Computed values

Formula & Symmetry & System & Theory & Remark & Result \\
\hline
Ba2CoF6 & I4/mmm & - & r2SCAN+U & - & bulk modulus B 67 GPa \\
tetragonal AlMnAg$_2$Se$_4$ & I$\bar{4}$, no. 82 & temperature: 300 K & r2SCAN+rVV10 & metallic, and in good metals electrons carry most of the heat; the lattice part leaves out scattering by electrons, so may be too high & lattice contribution to the thermal conductivity parallel to a 0.98 W/(m·K); lattice thermal conductivity along the b axis 0.98 W/(m·K); c-axis phonon thermal conductivity k$_{ph}$ 0.96 W/(m·K) \\
cubic Cr$_7$LaO$_{12}$ & Im$\bar{3}$, no. 204 & - & MACE-MPA-0 (machine-learned potential) & - & volume 10.6 A^3/atom \\
orthorhombic La$_3$SiN$_4$F & Pnma, no. 62 & - & r2SCAN & - & formation enthalpy -2.05 eV per atom \\
GeSi2 & I41/amd & at 1 GPa & GLLB-SC & - & theoretical energy band gap 0.80 eV \\
C38H32F2N2Si2 & P-1 & - & r2SCAN+rVV10 & - & distance to the convex hull 215 meV atom⁻¹; cohesive energy of the solid 5.21 eV per atom; theoretical density 1.39 g/cm³ \\
orthorhombic Au$_{11}$Sc$_3$ & Immm, no. 71 & - & r2SCAN & - & optical dielectric constant (real part, 633 nm) -5.4; imaginary permittivity ε″ at 633 nm 13 \\
2H-silver ferrite & P6$_3$/mmc, no. 194 & - & r2SCAN+U & - & bulk modulus B 149 GPa \\
Ga2Al4O9 & P-3c1 & neutral O vacancy, site 12g at 0.03 0.37 0.92, O-rich & r2SCAN & - & unrelaxed defect formation energy 6.86 eV; net magnetic moment change Δμ 0.0 μB \\
orthorhombic InSr$_3$P$_3$ & Cmce, no. 64 & - & r2SCAN+rVV10 & - & m$_e$* (DOS) 0.55 m_0; effective conduction band density of states (300 K) 1e+19 cm^-3; energy separation between the two lowest conduction bands 0.48 eV; valence-band hole effective mass 0.81 m_0; valence-band density-of-states effective mass 0.98 m_0; N$_v$ at room temperature 2.4e+19 cm^-3 \\
monoclinic NiAgCaF$_6$ & C2/c, no. 15 & - & r2SCAN+U & - & 46 component of the elastic stiffness tensor in Voigt notation -2.6 GPa \\
tetragonal CdGa$_3$Ba & I4mm, no. 107 & - & r2SCAN & - & DOS within ~0.2 eV of E$_F$ 0.414 states/eV per atom \\
α-yttrium dicarbide & - & isolated Si solute atom & r2SCAN & it replaces C; with a chemical potential of 0.0 eV for the replaced atom & heat of solution with respect to the pure elemental solute 2.09 eV \\
a-La–Sc–O (30.4 at.% La, 9.6 at.% Sc and 60 at.% O) & - & - & r2SCAN+rVV10 & a learned potential made the glass & mass per unit volume 5.86 g/cm³ \\
orthorhombic C$_2$H$_6$KN$_4$O$_4$P & Fdd2, no. 43 & - & HSE06 & - & theoretical energy band gap 6.97 eV \\
tetragonal TaZr$_4$C$_4$ & I4/m, no. 87 & - & r2SCAN & - & lattice parameter a 7.298 Å; lattice constant c 4.742 Å; theoretical density 7.808 g/cm³; mean nearest-neighbor separation 2.213 Å; separation of the closest pair of atoms 2.211 Å \\
orthorhombic VB$_4$ & Immm, no. 71 & - & PBEsol & without LO-TO splitting & highest phonon wavenumber at q = 0 (without LO–TO splitting) 886 cm-1 \\
tetragonal AgPt$_2$PdB & P4/mmm, no. 123 & - & r2SCAN & - & mean Bader atomic volume of palladium 15.4 Å³; mean Bader atomic volume of platinum 17.9 Å³; mean Bader atomic volume of silver 16.0 Å³; mean Bader atomic volume of boron 5.6 Å³ \\
K2Sn2Si2O7 & P-3m1 & - & r2SCAN & - & distance to the convex hull 0.0 meV atom⁻¹; cohesive energy of the solid 5.28 eV per atom; theoretical density 3.95 g/cm³; SOC-corrected formation energy -2.398 eV per atom \\
Pm-3m RuAl(110) on Fm-3m Cu(110), fit 4 & - & - & r2SCAN+rVV10 & - & work of separation 3.76 J m⁻²; shortest interatomic distance across the interface 2.44 Å; contact potential difference Φ(RuAl) − Φ(Cu) 0.234 eV \\
Pd9Pt2Ag & P4/mmm & - & r2SCAN+SOC & - & spin magnetization μ₀M 0.24 T \\
tetragonal In$_2$AuY$_3$ & P4/mmm, no. 123 & - & r2SCAN & - & bulk modulus B 70 GPa \\
monoclinic V$_4$Ni$_2$O$_9$ & Cc, no. 9 & - & r2SCAN+U & - & volume 9.9 A^3/atom \\
Li2Mn3SnO8 & Cmc21 & - & r2SCAN+U & - & electron occupation of the 2p subshell per oxygen atom 5.1; occupied O 2p band center relative to the valence band maximum -3.62 eV \\